Calculated properties

Compound & Symmetry & Method & Result \\
\hline
SrAuBi & #194 & r²SCAN & volume of the conventional unit cell 180.0 Å³; number of formula units Z 2 \\
GeTeH2 & Cm & optB88-vdW & volume of the conventional unit cell 201.8 Å³; number of atoms in the cell 8 \\